Calculated properties

| Compound | Space group | Case | Method | Remark | Result |
|---|---|---|---|---|---|
| Ba1 Pb1 | Cmcm, #63 | p-type carriers | HSE06 with spin–orbit coupling | - | 300 K Seebeck coefficient when doped to 1e+18 carriers per cubic centimeter -6 uV/K; 300 K Seebeck coefficient when doped to 1e+19 carriers per cubic centimeter -6 uV/K; 300 K Seebeck coefficient when doped to 1e+20 carriers per cubic centimeter -5 uV/K; 300 K Seebeck coefficient when doped to 1e+21 carriers per cubic centimeter 1 uV/K |
| In1 Mg1 Sc1 | P6_3/mmc, #194 | - | r²SCAN | - | volume-normalised absorption cross-section of a small spherical particle in water over 400–700 nm 16 μm²/μm³; volume-normalised absorption cross-section of a small spherical particle in water over 700–1350 nm 5.9 μm²/μm³ |
| C8H5Cl2NO | P21/c | - | HSE | - | theoretical minimum direct band gap 3.44 eV; theoretical band gap with SOC 3.44 eV |
| Au1 Y2 Zn16 | R3m, #160 | - | r²SCAN | - | atomic volume 15.6 Å3/atom |
| F1 Mg1 O4 Ru1 | C2/m, #12 | - | GGA-PBEsol | - | formation enthalpy -1.53 eV/atom |
| C10H10CoN4O4 | P2_1/c, #14 | - | r²SCAN+rVV10 | - | E_hull 186 meV atom⁻¹; cohesive energy 5.02 eV/atom; mass density 2.10 g/cm^3 |
| As1 Ca1 N1 Pt1 | P4/nmm, #129 | - | HSE | - | min. optical phonon freq. at Γ (imag. as negative) -60.70 cm⁻¹ |
| Mn4SnC2As | P-6m2 | - | PET-OMat-S (machine-learned potential) | not the ground state | G_H 61.01 GPa; E_VRH 163.8 GPa; C11 283.7 GPa; C12 142.3 GPa; C13 117.9 GPa; C33 243.3 GPa |